DFT results

Compound; Space group; Functional; Result
Ag2S6ScTi2; P-31m; r2SCAN; "Ag 4d partial density of states at the Fermi level per eV per Ag atom 0.040; Sc 3d partial density of states at the Fermi level per eV per Sc atom 0.24; Ti 3d partial density of states at the Fermi level per eV per Ti atom 1.91; S 3p partial density of states at the Fermi level per eV per S atom 0.10"
MnPdRhS4; Imma; r2SCAN; "Mn 3d partial density of states at the Fermi level per eV per Mn atom 0.29; Pd 4d partial density of states at the Fermi level per eV per Pd atom 0.86; Rh 4d partial density of states at the Fermi level per eV per Rh atom 0.55; S 3p partial density of states at the Fermi level per eV per S atom 0.44"
AgSc5; P4/mmm; r2SCAN; "Sc 3d partial density of states at the Fermi level per eV per Sc atom 0.83; Ag 4d partial density of states at the Fermi level per eV per Ag atom 0.057"
CuIn3Mg3Rh2; P-62m; r2SCAN; "Rh 4d partial density of states at the Fermi level per eV per Rh atom 0.49; Cu 3d partial density of states at the Fermi level per eV per Cu atom 0.059; In 5s partial density of states at the Fermi level per eV per In atom 0.083; In 5p partial density of states at the Fermi level per eV per In atom 0.43"
Cl6KRe; F-43m; r2SCAN+rVV10; "Re 5d partial density of states at the Fermi level per eV per Re atom 2.40; Cl 3p partial density of states at the Fermi level per eV per Cl atom 0.39"
MnAmI6; C2/m; r2SCAN+U+rVV10; "Mn 3d partial density of states at the Fermi level per eV per Mn atom 0.13; Am 6d partial density of states at the Fermi level per eV per Am atom 0.019; Am 5f partial density of states at the Fermi level per eV per Am atom 0.36; I 5p partial density of states at the Fermi level per eV per I atom 0.42"
CrAm2TaO6; C2/m; r2SCAN+U; "Cr 3d partial density of states at the Fermi level per eV per Cr atom 0.006; Am 6d partial density of states at the Fermi level per eV per Am atom 0.004; Am 5f partial density of states at the Fermi level per eV per Am atom 0.35; Ta 5d partial density of states at the Fermi level per eV per Ta atom 0.007; O 2p partial density of states at the Fermi level per eV per O atom 0.007"
Ba3Pd2Sb4; C2/m; r2SCAN+rVV10; "Ba 5d partial density of states at the Fermi level per eV per Ba atom 0.30; Pd 4d partial density of states at the Fermi level per eV per Pd atom 0.30; Sb 5s partial density of states at the Fermi level per eV per Sb atom 0.019; Sb 5p partial density of states at the Fermi level per eV per Sb atom 0.44"
CaY; P-3m1; r2SCAN; "Ca 3d partial density of states at the Fermi level per eV per Ca atom 0.51; Y 4d partial density of states at the Fermi level per eV per Y atom 0.81"
SrMg11Al; C2/m; r2SCAN; "Sr 4d partial density of states at the Fermi level per eV per Sr atom 0.95; Al 3p partial density of states at the Fermi level per eV per Al atom 0.44"
BiLa6Mg5; Cmmm; r2SCAN; "La 5d partial density of states at the Fermi level per eV per La atom 1.14; La 4f partial density of states at the Fermi level per eV per La atom 0.096; Bi 6s partial density of states at the Fermi level per eV per Bi atom 0.015; Bi 6p partial density of states at the Fermi level per eV per Bi atom 0.19"
Mn5NiV6; Immm; r2SCAN; "V 3d partial density of states at the Fermi level per eV per V atom 0.53; Mn 3d partial density of states at the Fermi level per eV per Mn atom 0.44; Ni 3d partial density of states at the Fermi level per eV per Ni atom 0.65"
La2Ge; P-62m; r2SCAN; "La 5d partial density of states at the Fermi level per eV per La atom 0.68; La 4f partial density of states at the Fermi level per eV per La atom 0.097; Ge 4s partial density of states at the Fermi level per eV per Ge atom 0.021; Ge 4p partial density of states at the Fermi level per eV per Ge atom 0.32"
Hf6In5Zn; Cmmm; r2SCAN; "Hf 5d partial density of states at the Fermi level per eV per Hf atom 0.95; Zn 3d partial density of states at the Fermi level per eV per Zn atom 0.018; In 5s partial density of states at the Fermi level per eV per In atom 0.009; In 5p partial density of states at the Fermi level per eV per In atom 0.20"
SbSe8V4; I-4m2; r2SCAN; "V 3d partial density of states at the Fermi level per eV per V atom 0.55; Sb 5s partial density of states at the Fermi level per eV per Sb atom 0.16; Sb 5p partial density of states at the Fermi level per eV per Sb atom 0.16; Se 4p partial density of states at the Fermi level per eV per Se atom 0.11"
GeRh4SnZn2; P4/mmm; r2SCAN; "Rh 4d partial density of states at the Fermi level per eV per Rh atom 0.38; Zn 3d partial density of states at the Fermi level per eV per Zn atom 0.009; Sn 5s partial density of states at the Fermi level per eV per Sn atom 0.033; Sn 5p partial density of states at the Fermi level per eV per Sn atom 0.23; Ge 4s partial density of states at the Fermi level per eV per Ge atom 0.056; Ge 4p partial density of states at the Fermi level per eV per Ge atom 0.18"